According to HSEsol, STi$_2$ (P6$_3$/mmc, hexagonal) has a volume of the conventional unit cell (6 atoms) of 91.95 Å³ and a volume per atom of 15.33 Å³.
At the PET-OMat-S+D3(BJ) (machine-learned potential) level, ILaS (R-3m, rhombohedral) shows a conventional cell volume (hexagonal axes) of 616.3 Å³ and a number of formula units Z of 6.
According to r2SCAN+rVV10, AlAs$_2$B$_5$N$_4$ (P3m1, trigonal) has a volume of the unit cell of 131.5 Å³ and a number of atoms in the cell of 12.
At the HSE12+SOC level, BaIrNiZn (R3m, rhombohedral) shows a unit cell volume (hexagonal axes) of 262.7 Å³, a number of formula units Z of 3 and a volume per atom of 21.89 Å³.
According to r²SCAN, GaIrY (P-62m, hexagonal) has a cell volume V (Z = 3) of 171.2 Å³.
According to PET-OMAD-S+D3(BJ) (machine-learned potential), CrO$_6$W (Pm, monoclinic) has a unit cell volume of 115.9 Å³ and a number of formula units Z of 1.
According to r²SCAN, GaNbV$_2$ (P4/mmm, tetragonal) has a unit cell volume (Z = 1) of 60.72 Å³.
At the GGA-PBEsol level, HfGeO4 (I41/a) shows a volume of the unit cell (Z = 4) of 244.8 Å³.
At the r²SCAN level, Be$_{32}$Co$_4$Fe$_{11}$Hf (F-43m, cubic) shows a cell volume V (Z = 4) of 1707 Å³ and a volume per atom of 8.890 Å³.
At the r2SCAN+rVV10 level, Mn$_2$Te$_5$V (P-1, triclinic) shows a unit-cell volume of 410.4 Å³ and a number of formula units Z of 2.
At the r2SCAN+rVV10 level, Ac$_3$La$_3$Sb$_2$Se$_6$ (R3, rhombohedral) shows a conventional cell volume (hexagonal axes) of 1241 Å³ and a number of atoms in the cell of 42.
According to r²SCAN, C$_2$GaHf$_3$ (P6$_3$/mmc, hexagonal) has a unit cell volume (12 atoms) of 180.0 Å³.
According to GGA-PBEsol, MgCAg3 (Pm-3m) has a cell volume of 78.47 Å³ and a number of formula units Z of 1.
At the GGA-PBEsol level, CaSeO4 (I-4) shows a unit cell volume of 304.0 Å³ and a number of formula units Z of 2.
According to GGA-PBE, TmMgAg (P-62m) has a unit cell volume (Z = 3) of 207.0 Å³ and a volume per atom of 23.00 Å³.
At the PET-MAD-S 1.6 (machine-learned potential) level, Al$_2$CTi$_6$ (P4/mmm, tetragonal) shows a unit cell volume of 139.3 Å³ and a number of formula units Z of 1.